## Ru3Rh (Pm-3m)
PET-OMAD-S (machine-learned potential) results
cell volume: 53.50 Å³
number of atoms in the cell: 4

## BaSrTi2O6 (Amm2)
MACE-MPA-0 (machine-learned potential) results
cell volume (20 atoms): 257.7 Å³

## Zr<sub>4</sub>Al<sub>2</sub>CN (No. 164)
SevenNet-l3i5 (machine-learned potential) results
cell volume (8 atoms): 136.9 Å³

## Y<sub>3</sub>IrCuNiAl<sub>3</sub> (No. 174)
r2SCAN results
cell volume (9 atoms): 170.6 Å³